DFT results

Q: What does r2SCAN+rVV10 give for Dy$_{2}$CdTe$_{4}$ [Fd$\bar{3}$m, No. 227]?
A: The mean atomic volume is 34.9 A^3/atom.